Compound  Symmetry  Theory  Hyperbolic window width [eV]  Average imaginary part of the interband relative permittivity (800–2500 nm)
hexagonal Al<sub>3</sub>CoNb<sub>3</sub>Si<sub>2</sub>  P-62m  r2SCAN meta-GGA  0.00  39